Calculated properties

compound  space group  case  theory  result
NaGe2VO6  C2/c  -  r²SCAN+U  O 2p PDOS per atom integrated over occupied states 5.1; centroid of the occupied O 2p PDOS (E_VBM = 0) -4.10 eV
Li2PbO3 (lithium metaplumbate)  No. 15  -  r2SCAN  average Bader volume of Li 3.3 Å3; average Bader volume of Pb 13.3 Å3; average Bader volume of O 15.0 Å3
BaSrMnS3  Pnma  at 600 K  r²SCAN+rVV10  median mean free path of heat carriers 16 nm; median phonon group velocity (heat-carrying modes) 2.4 km s⁻¹; median phonon lifetime (heat-carrying modes) 5.8 ps
Ca8 In2 Pt1  No. 12  -  r2SCAN  width of the hyperbolic region 0.00 eV; mean interband ε″ (800–2500 nm) 30